Calculated properties

LuCu2ScO2Se2 (P4mm) | r2SCAN meta-GGA | E_above_hull: 54 meV/atom | cohesive energy per atom: 5.42 eV per atom | mass density: 7.30 g/cm3
ScZrRuCo (F-43m, cubic), lattice fixed to that of ScZrRuIr | HSE06 hybrid DFT (remark: doubtful: the cells may be in different spin or electronic states, so their differences needn't come from the stated change) | lowest optical phonon frequency at Γ (imaginary shown as negative): 172.1 cm-1
Ca2ZnMnO5 (Cmc21) | r²SCAN+U shifted to the HSE06 gap | long-wavelength refractive index: 2.14 | clamped-ion dielectric permittivity ε(∞): 4.58 | optical constant n at 589 nm: 2.25 | Δn(λ → ∞): 0.175 | Δn at 589 nm: 0.226 | lowest photon energy with direct absorption coefficient α_dir ≥ 1 μm⁻¹: 3.10 eV
DyNiGa4 (Cmcm, orthorhombic) | r2SCAN meta-GGA | bulk modulus K: 100 GPa